{"formula": "double perovskite Sr2ScTaO6", "sg": "P2_1/c", "xc": "r2SCAN meta-GGA", "volume of the unit cell [Å³]": 262.0, "number of formula units Z": 2}
{"formula": "ZrPtS2Se2", "sg": "C2/m", "xc": "PBE+D3(BJ)", "volume of the unit cell (12 atoms) [Å³]": 251.7, "volume per atom [Å³]": 20.98}
{"formula": "Cs2MgCl4", "sg": "I4/mmm", "xc": "DFT-LDA", "volume of the unit cell (Z = 2) [Å³]": 400.7}
{"formula": "Ta5V", "sg": "P4/mmm", "xc": "r2SCAN meta-GGA", "volume of the unit cell (Z = 1) [Å³]": 103.8}
{"formula": "MgCu2SiSTe3", "sg": "Cm", "xc": "GGA-PBEsol", "volume of the unit cell [Å³]": 394.8, "number of formula units Z": 2}
{"formula": "AgCuF6", "sg": "P312", "xc": "SevenNet-l3i5 (machine-learned potential)", "volume of the unit cell [Å³]": 102.8, "number of formula units Z": 1}
{"formula": "SiTe2 (silicon ditelluride)", "sg": "P2_1/c", "xc": "HSE06+D3", "volume of the unit cell [Å³]": 368.4, "number of formula units Z": 4}
{"formula": "CaAs2O6", "sg": "P-31m", "xc": "PET-OMat-S (machine-learned potential)", "volume of the unit cell [Å³]": 107.9, "number of formula units Z": 1}
{"formula": "Ni2GeSi", "sg": "Pmc21", "xc": "GGA-PBE", "volume of the unit cell (8 atoms) [Å³]": 103.8}
{"formula": "In6NbSbTe4", "sg": "C2/m", "xc": "r2SCAN meta-GGA", "volume of the unit cell [Å³]": 697.6, "number of atoms in the cell": 24}
{"formula": "Sr4SnO5", "sg": "P-1", "xc": "r2SCAN meta-GGA", "volume of the unit cell (60 atoms) [Å³]": 1067, "volume per atom [Å³]": 17.78}
{"formula": "PdInBi", "sg": "F-43m", "xc": "r2SCAN meta-GGA", "volume of the unit cell [Å³]": 289.3, "number of atoms in the cell": 12}
{"formula": "Sc6AlTe2", "sg": "P-62m", "xc": "r2SCAN meta-GGA", "volume of the unit cell [Å³]": 206.0, "number of atoms in the cell": 9}
{"formula": "zinc blende mercury selenide", "xc": "BEEF-vdW", "volume of the unit cell [Å³]": 255.6, "number of formula units Z": 4}
{"formula": "W2GaC", "sg": "R3m", "xc": "r2SCAN meta-GGA", "volume of the unit cell (hexagonal axes) [Å³]": 157.0, "number of atoms in the cell": 12}
{"formula": "PdSn3P4", "sg": "I-42m", "xc": "GGA-PBEsol", "volume of the unit cell (Z = 2) [Å³]": 381.7}
{"formula": "Ta2Ge3", "sg": "I4/mmm", "xc": "DFT-LDA", "volume of the unit cell (Z = 2) [Å³]": 157.6}
{"formula": "RbSr2Co5Ge5", "sg": "P4/nmm", "xc": "r²SCAN+rVV10", "volume of the unit cell [Å³]": 523.4, "number of atoms in the cell": 26}
{"formula": "zinc-blende InSb", "sg": "F-43m", "xc": "r2SCAN meta-GGA", "volume of the unit cell [Å³]": 281.8, "number of atoms in the cell": 8}
{"formula": "V2C (divanadium carbide)", "sg": "P-3m1", "xc": "optB88-vdW", "volume of the unit cell [Å³]": 32.81, "number of atoms in the cell": 3, "volume per atom [Å³]": 10.94}
{"formula": "Rb2Ba2ZrSb2Te2", "sg": "C2/c", "xc": "r2SCAN meta-GGA", "volume of the unit cell [Å³]": 1707, "number of atoms in the cell": 36}
{"formula": "LaTeO", "sg": "Cmce", "xc": "GGA-PBEsol", "volume of the unit cell (Z = 8) [Å³]": 549.2}
{"formula": "CrAu4", "sg": "C2/m", "xc": "HSE06 hybrid DFT", "volume of the unit cell [Å³]": 172.5, "number of formula units Z": 2}
{"formula": "(H3O)Cl·H2O", "sg": "Pm", "xc": "r²SCAN+rVV10", "volume of the unit cell [Å³]": 82.16, "number of atoms in the cell": 8}
{"formula": "Sr2CaAl9", "sg": "R-3m", "xc": "r2SCAN meta-GGA", "volume of the unit cell (hexagonal axes, 36 atoms) [Å³]": 773.3, "volume per atom [Å³]": 21.48}
{"formula": "Mg3Zn2Se5", "sg": "I-4m2", "xc": "LDA+U", "volume of the unit cell [Å³]": 469.7, "number of atoms in the cell": 20, "volume per atom [Å³]": 23.48}
{"formula": "TaV2N3", "sg": "I4/mmm", "xc": "PET-OMat-S (machine-learned potential)", "volume of the unit cell (Z = 2) [Å³]": 115.9}
{"formula": "V2MnOs", "sg": "Fm-3m", "xc": "r2SCAN meta-GGA", "volume of the unit cell (Z = 4) [Å³]": 216.2, "volume per atom [Å³]": 13.51}
{"formula": "BaMgPt", "sg": "P4/nmm", "xc": "r2SCAN meta-GGA", "volume of the unit cell [Å³]": 163.0, "number of atoms in the cell": 6}
{"formula": "Mn2(OH)3Br", "sg": "P1", "xc": "GGA-PBE", "volume of the unit cell (Z = 2) [Å³]": 272.0}
{"formula": "Eu6Ag23P", "sg": "Fm-3m", "xc": "PBE+U", "volume of the unit cell [Å³]": 2639, "number of formula units Z": 4}
{"formula": "PbF2", "sg": "Fm-3m", "xc": "PET-OMAD-S (machine-learned potential)", "volume of the unit cell [Å³]": 205.3, "number of formula units Z": 4}